{"formula": "RuMnZr2", "sg": "No. 225", "xc": "r²SCAN", "interband ε2 (0.5 eV)": 37, "interband ε2 (0.75 eV)": 38, "interband ε2 (1 eV)": 32, "interband ε2 (1.25 eV)": 22, "interband ε2 (1.5 eV)": 20, "interband ε2 (2 eV)": 19}
{"formula": "Bi3Pd12Sb", "sg": "No. 123", "xc": "r²SCAN", "interband ε2 (0.5 eV)": 39, "interband ε2 (0.75 eV)": 20, "interband ε2 (1 eV)": 22, "interband ε2 (1.25 eV)": 19, "interband ε2 (1.5 eV)": 29, "interband ε2 (2 eV)": 33}
{"formula": "InZn2Ca2", "sg": "No. 12", "xc": "r²SCAN", "interband ε2 (0.5 eV)": 82, "interband ε2 (0.75 eV)": 55, "interband ε2 (1 eV)": 31, "interband ε2 (1.25 eV)": 25, "interband ε2 (1.5 eV)": 22, "interband ε2 (2 eV)": 14}
{"formula": "Pd5B", "sg": "Cm", "xc": "r²SCAN", "interband ε2 (0.5 eV)": 88, "interband ε2 (0.75 eV)": 65, "interband ε2 (1 eV)": 48, "interband ε2 (1.25 eV)": 34, "interband ε2 (1.5 eV)": 29, "interband ε2 (2 eV)": 18}